Simulation summary

SrMgCdBr6 (space group P-31c) by r²SCAN+rVV10 -> theoretical band gap 4.08 eV